DFT results

r²SCAN predicts that HoCu2Si2 (space group I4/mmm) has a reflectance dip wavelength of 510 nm and a reflectivity at the dip wavelength of 44 %.
r²SCAN predicts that NbV4Mo3 (space group Pmmm) has a reflectance dip wavelength of 420 nm and a reflectivity at the dip wavelength of 55 %.
r²SCAN predicts that CaLa2Pd4Al3 (space group P-4m2) has a reflectance dip wavelength of 410 nm and a reflectivity at the dip wavelength of 35 %.
r²SCAN gives Y2TiPd9 (space group P4/mmm) a reflectance dip wavelength of 520 nm and a reflectivity at the dip wavelength of 50 %.